Pb4Cd2S3Se3 (space group C2/m) was studied in DFT (PBEsol), where its cell volume V equals 600.1 Å³ and its number of formula units Z equals 2.

Within vdW-DF2, InMg₂ (space group P-62m) is found to have a cell volume V of 223.9 Å³, a number of formula units Z of 3 and a volume per atom of 24.88 Å³.

Li2PbGeSeS3 (space group Cm) was studied in hybrid DFT (HSE06), where its cell volume V equals 348.0 Å³ and its number of formula units Z equals 2.

Within r2SCAN+rVV10, Cu₂BaSiS₄ (space group I222) is found to have a cell volume V (Z = 2) of 347.7 Å³.

PbBr₂ (space group Cmce) was studied in rev-vdW-DF2, where its cell volume V (Z = 4) equals 434.3 Å³.

Within AM05, SrCd2Sb2 (space group C2/m) is found to have a cell volume V (Z = 2) of 294.6 Å³ and a volume per atom of 29.46 Å³.

MgIrP (space group Pnma) was studied in DFT (r2SCAN), where its cell volume V (Z = 4) equals 177.6 Å³ and its volume per atom equals 14.80 Å³.

Sc₂CSe (space group P6₃/mmc) was studied in DFT (r2SCAN), where its cell volume V equals 131.0 Å³ and its number of atoms in the cell equals 8.

Mg₅Cd₂Se₇ (space group R3m) was studied in DFT (LDA), where its cell volume V (hexagonal axes) equals 1109 Å³ and its number of formula units Z equals 3.

Within DFT (PBE), Ni₂Pr₃Si₇ (space group Amm2) is found to have a cell volume V of 441.1 Å³ and a number of formula units Z of 2.

Within DFT (r2SCAN), Co₂Fe₁₅Nd₂ (space group R-3m) is found to have a cell volume V (hexagonal axes) of 801.4 Å³, a number of formula units Z of 3 and a volume per atom of 14.06 Å³.

Within DFT (r2SCAN), Ti3Sn (space group Pm-3n) is found to have a cell volume V (Z = 2) of 146.3 Å³ and a volume per atom of 18.29 Å³.

Within rVV10, C2H9N4O4P (space group Cc) is found to have a cell volume V (Z = 4) of 723.4 Å³.

Sn₂CrTiO₈ (space group Immm) was studied in DFT (PBEsol), where its cell volume V equals 264.3 Å³, its number of formula units Z equals 2 and its volume per atom equals 11.01 Å³.

Within hybrid DFT (HSE06), stannite Cu2CdGeSe4 (space group I-42m) is found to have a cell volume V (16 atoms) of 374.1 Å³.

Within DFT (r2SCAN), GdNiO3 (space group Pnma) is found to have a cell volume V (Z = 4) of 215.0 Å³ and a volume per atom of 10.75 Å³.

Ga₂Se₂Te (space group R-3m) was studied in DFT (LDA), where its cell volume V (hexagonal axes, Z = 3) equals 334.7 Å³.

Within DFT (PBEsol), Al₂Ga₂PSb₂As (space group Pmm2) is found to have a cell volume V of 200.4 Å³ and a number of formula units Z of 1.

Within PET-OMat-S (machine-learned potential), baddeleyite-type TiO₂ is found to have a cell volume V of 119.7 Å³ and a number of atoms in the cell of 12.

ZrCu2Zn (space group Fm-3m) was studied in DFT (LDA), where its cell volume V (16 atoms) equals 221.4 Å³.

C23H13NO2 (space group P21/m) was studied in r2SCAN+rVV10, where its cell volume V equals 759.7 Å³, its number of formula units Z equals 2 and its volume per atom equals 9.740 Å³.

Within DFT (r2SCAN), MoPN (space group P3m1) is found to have a cell volume V of 36.81 Å³ and a number of formula units Z of 1.

Within vdW-DF, MgBaAsBr (space group P4/nmm) is found to have a cell volume V of 251.5 Å³ and a number of formula units Z of 2.

Within DFT (PBE), TiTaO4 (space group I-4m2) is found to have a cell volume V (12 atoms) of 152.7 Å³.